Simulation summary

[DFT (r2SCAN)] Ba2CuGa3Sn4 in P-4m2: cell volume (Z = 1) = 262.6 Å³
[DFT (r2SCAN)] SbInO3 in Pna2_1: cell volume = 276.6 Å³, number of formula units Z = 4, volume per atom = 13.83 Å³
[DFT (r2SCAN)] Ca2Cu3ZnMn2Se8 in Cm: cell volume (32 atoms) = 734.7 Å³
[r2SCAN+SOC] La4RuAu3 in Pmm2: cell volume = 212.3 Å³, number of atoms in the cell = 8
[DFT-PBE] KBa4Sb3O in I4/mcm: cell volume = 1335 Å³, number of atoms in the cell = 36
[DFT (r2SCAN)] RbGe3NbO9 in P-6c2: cell volume = 442.7 Å³, number of atoms in the cell = 28
[DFT-PBEsol] HfTiMnRh in P4mm: cell volume (Z = 1) = 58.79 Å³
[SevenNet-0 (machine-learned potential)] FeNi3 in Fmmm: cell volume = 352.8 Å³, number of formula units Z = 8, volume per atom = 11.02 Å³
[DFT (LDA)] Y4NiS3 in R-3m: cell volume (hexagonal axes, 24 atoms) = 481.9 Å³
[DFT-PBEsol] Mn2CoPdGe2 in P-6m2: cell volume = 77.85 Å³, number of formula units Z = 1
[DFT-PBEsol] NbVO4 in Cmcm: cell volume (Z = 4) = 301.5 Å³
[DFT (LDA)] Au2HgSiTe4 in I-42m: cell volume (16 atoms) = 475.3 Å³
[hybrid DFT (HSE06)] Mn4CuC2As in P-6m2 (remark: doubtful): cell volume = 99.55 Å³, number of formula units Z = 1
[DFT (r2SCAN)] MoSnB in Cmcm: cell volume = 183.1 Å³, number of formula units Z = 4
[DFT-PBEsol] hexagonal GdCu5: cell volume (6 atoms) = 86.67 Å³
[vdW-DF-cx] MgIr2Sn2 in P-3m1: cell volume (5 atoms) = 93.79 Å³